DFT (r2SCAN) predicts that Mg₂Ru₄Al₃ intermetallic [I4/mmm] has a cell volume of 262.8 Å³ and a number of atoms in the cell of 18.
r2SCAN+SOC predicts that InGa2BSb3P [Cm] has a volume of the unit cell (16 atoms) of 405.1 Å³.
DFT (r2SCAN) gives ZrCo₃Rh₄ intermetallic [I4/mmm] a cell volume of 219.8 Å³ and a number of atoms in the cell of 16.
DFT (PBEsol) predicts that ordered Cd₀.₅Hg₀.₅InF₅ [P1̄] has a cell volume (14 atoms) of 223.8 Å³.
r2SCAN+rVV10 predicts that CsCp [Pnma] has a unit cell volume of 535.9 Å³ and a number of formula units Z of 4.
DFT (PBE) gives MnGa₄ intermetallic [Im3̄m] a cell volume of 177.2 Å³, a number of formula units Z of 2 and a volume per atom of 17.72 Å³.
HSE06+D3 gives TlI-type stannous sulfide a conventional cell volume (Z = 4) of 180.7 Å³ and a volume per atom of 22.59 Å³.
MACE-MPA-0 (machine-learned potential) predicts that ZrSi₂N₄ [P2₁/m] has a volume of the conventional unit cell (Z = 2) of 176.4 Å³.
DFT (PBEsol) predicts that PbSnTe2 [Pmm2] has a unit-cell volume of 129.2 Å³ and a number of atoms in the cell of 4.
DFT (r2SCAN) predicts that ZrAgIn intermetallic [P6̄m2] has a cell volume of 185.7 Å³, a number of formula units Z of 3 and a volume per atom of 20.63 Å³.
EAM (force field) gives Fe₃Co₃Pt₄ intermetallic [P3m1] a conventional cell volume of 126.8 Å³ and a number of atoms in the cell of 10.
DFT (r2SCAN) gives SrCeCu2Si2 [P-3m1] a unit-cell volume of 125.4 Å³ and a number of atoms in the cell of 6.
DFT (r2SCAN) gives CoLaBC [Cc] a conventional cell volume (Z = 4) of 227.7 Å³ and a volume per atom of 14.23 Å³.
MACE-MPA-0 (machine-learned potential) gives Cr₂Mn intermetallic [P3̄m1] a unit cell volume (3 atoms) of 34.86 Å³ and a volume per atom of 11.62 Å³.
DFT (r2SCAN) predicts that Ti4MoSb [P-3m1] has a volume of the conventional unit cell (Z = 1) of 103.4 Å³.
PBE+D3(BJ) gives tungsten triselenide [P4/ncc] a unit cell volume of 446.6 Å³ and a number of atoms in the cell of 16.